Simulation summary

DFT-HSE06 predicts that Mg4Mn5Te3O18 [P-1] has a M_tot per f.u. of 0.00 μ_B.

DFT (LDA) gives monoclinic RuCo2Cu [Cm, #8] (remark: another spin order may be lower) a magnetic moment per formula unit of 2.93 μB.

DFT-r2SCAN gives KCu2Mg2V3O12 [C2/c] a magnetic moment per formula unit of 0.00 μB.

DFT-r2SCAN gives tetragonal RbLuF4 [P4/mbm, #127] a total magnetic moment of 0.00 μB/formula unit.